[r2SCAN] Yb2Pd3Ge5 (Ibam): mean Bader charge (Yb) = 1.48 e, mean Bader charge (Pd) = -0.75 e, mean Bader charge (Ge) = -0.14 e
[r2SCAN] alpha-GaN, Mn_Ga-Be_i pair: transition level above valence band (+3/+2) = -0.05 eV, transition level above valence band (+2/+1) = 0.50 eV
[HSE06] Ag2SiSeTe2 (Cmc2_1): energy of formation = -0.21 eV per atom
[r2SCAN] Cd2ZnO3 (Imm2): shear modulus = 21.9 GPa, Young's modulus = 61.8 GPa, Poisson ratio = 0.41, density = 6.40 g/cm³, hydrostatic bulk modulus = 119 GPa, universal anisotropy index = 2.7